First-principles data

Measurements on SrO (Fm-3m) find a static permittivity of 13.1 (rocksalt). According to r²SCAN, rock-salt SrO (Fm-3m) has an ε(0) of 17.0. At the r²SCAN level, Ti4NbCo (P4/mmm) shows a lowest Γ-point phonon frequency excluding acoustic modes (imaginary reported as negative) of 91.06 cm^-1. At the r²SCAN level, MgPdAl2 (Cmcm) shows a bulk modulus B of 96 GPa. According to r²SCAN, Th2S3 (Pnma) has an elastic stiffness constant C44 of 68.2 GPa, an elastic stiffness constant C55 of 44.1 GPa and an elastic stiffness constant C66 of 58.1 GPa. According to r²SCAN, Na4Li2GeSbS2 (P42/mcm) has a polarization contrast in reflectance at 633 nm of 43 points. At the r²SCAN level, SrCu2Ag3 (P6/mmm) shows a bulk modulus B of 79 GPa. At the HSE06 with spin–orbit coupling level, electrons in La2Zr2O7 (Cmc21) shows an absolute Seebeck coefficient S(T = 300 K) at doping level N = 1e+18 cm⁻³ of -550 uV/K, an absolute Seebeck coefficient S(T = 300 K) at doping level N = 1e+19 cm⁻³ of -353 uV/K, an absolute Seebeck coefficient S(T = 300 K) at doping level N = 1e+20 cm⁻³ of -167 uV/K and an absolute Seebeck coefficient S(T = 300 K) at doping level N = 1e+21 cm⁻³ of -26 uV/K. At the r2SCAN+rVV10 level, Pm-3m FeNi3(100) on Pnna GeAsSe(001) shows a minimum distance across the interface d_min of 2.30 Å and a dipole potential step across the interface of -0.51 eV. At the r²SCAN level, Pt8GaSi2 (C2/m) shows a nearest-neighbour bond length d(Pt–Si) of 2.39 Å and a nearest-neighbour bond length d(Pt–Ga) of 2.46 Å. According to r²SCAN, the (213) surface of RuIr3 (I4/mmm) has a surface energy per unit area of 3.02 J m⁻². At the GGA-PBEsol level, WMoTaC3 (P-6) shows a theoretical band gap of 0.00 eV. At the r²SCAN level, Sc4ZrPt5 (P4/mmm) shows an optical absorption per unit volume of a small spherical particle in water between 400 and 700 nm of 33 μm²/μm³ and an optical absorption per unit volume of a small spherical particle in water between 700 and 1350 nm of 4.6 μm²/μm³. According to r²SCAN, the Nb2RhCo2 (1 0 0) surface (P4/mbm) (10.1 Å thick) has a mean nearest-neighbor separation of 2.470 Å, a slab thickness d between the centres of the outermost atoms of 8.643 Å and a minimum distance between any two atoms of 2.386 Å. At the r2SCAN+rVV10 level, TaTe4(100) grown on AlAs(110) shows a minimum distance across the interface d_min of 2.66 Å and a dipole potential step across the interface of 0.26 eV. According to r²SCAN, Sc4NiC2 (Cmcm) has a net magnetization of 0.17 T and a spin polarization at E_F of 61 %. According to r2SCAN+rVV10, NbWS2Te2 (P3m1) has a lowest Γ-point phonon frequency excluding acoustic modes (imaginary reported as negative) of 20.62 cm^-1.